Calculated properties

Cu<sub>3</sub>NiCo<sub>4</sub> (R-3m) | EAM (force field) | volume of the conventional unit cell (hexagonal axes): 271.9 Å³ | number of formula units Z: 3
Zn<sub>6</sub>ZrHf<sub>5</sub> (Cmmm) | r2SCAN | conventional cell volume: 426.0 Å³ | number of formula units Z: 2
ZrTi3O8 (Cm) | PW91 | cell volume: 298.3 Å³ | number of atoms in the cell: 24
Be<sub>2</sub>GeSiAs<sub>4</sub> (I-4) | PBEsol | volume of the conventional unit cell: 306.3 Å³ | number of formula units Z: 2 | volume per atom: 19.14 Å³
Cd<sub>3</sub>Ag<sub>3</sub>Ni<sub>16</sub>As<sub>7</sub> (R3m) | r2SCAN | unit-cell volume (hexagonal axes): 1132 Å³ | number of formula units Z: 3
Cu<sub>2</sub>Ir<sub>4</sub>B<sub>3</sub> (Amm2) | r2SCAN | unit cell volume: 202.5 Å³ | number of atoms in the cell: 18 | volume per atom: 11.25 Å³
CuAg<sub>2</sub>SbSe<sub>4</sub> (I-4) | r2SCAN+D3(BJ) | unit cell volume (16 atoms): 404.9 Å³
TiMo3Ru4 (P-6m2) | MACE-MPA-0 (machine-learned potential) | unit cell volume (Z = 1): 117.8 Å³
rock-salt SrSe | PBEsol | volume of the unit cell (Z = 4): 237.8 Å³
Zn<sub>4</sub>CoMn (Immm) | HSE06 | volume of the conventional unit cell (12 atoms): 171.7 Å³
Bi<sub>2</sub>Ag<sub>2</sub>Au (Cmce) | r2SCAN | unit cell volume: 471.1 Å³ | number of formula units Z: 4
CaPt5 (P6/mmm) | PBE | unit cell volume (6 atoms): 111.2 Å³